Cu1 Ru4 Ta3 (space group Pmmm, #47), uniaxially strained by +1.5% along [001] / DFT (PBEsol) (remark: without LO-TO splitting) / highest Γ-point phonon frequency: 233 cm⁻¹
Br6 In2 Ti1 Tl1 (space group P-1, #2) / r2SCAN+U+rVV10 shifted to the HSE06 gap / refractive index for 589 nm light polarised at an angle of 22° to the b-axis: 2.27 / refractive index at 23° from [001] at a wavelength of 589 nm: 2.32 / refractive index at 589 nm for light polarized at 36° to a: 2.36
Ga7 Mg3 Pd4 (space group C2/m, #12) / r2SCAN meta-GGA / C_abs/V of a small sphere in water (400–700 nm): 15 μm²/μm³ / C_abs/V of a small sphere in water (700–1350 nm): 5.1 μm²/μm³
a-Ge–Si–Te–Se (6 at.% Ge, 15 at.% Si, 25 at.% Te and 54 at.% Se) / r2SCAN with HSE06's shift (remark: a learned potential made the glass; this method failed a lab check: Tauc gap, between like materials) / calculated optical band gap (Tauc): 1.263 eV
Cd2 S1 Se2 Zn1 (space group Cmc2₁, #36) / DD-RSH-CAM with spin-orbit coupling / calculated electronic band gap: 2.50 eV
BaCo3N2 (space group P-3m1) / DFT (PBEsol) (remark: the magnetic order is undecided) / net spin moment: 0.00 μB per atom
K1 O9 Si3 Ta1 (space group P-6c2, #188) / r2SCAN meta-GGA / in-plane electron effective mass m*ab: 41 m₀ / me*[001]: 1.2 m₀
Hg1 Mg1 Te4 Zn2 (space group P3m1, #156), biaxial ε∥ = -1%, (0001) plane / DFT (PBEsol) / lowest q = 0 optical phonon frequency ν_opt (minus sign if imaginary): 22.96 cm⁻¹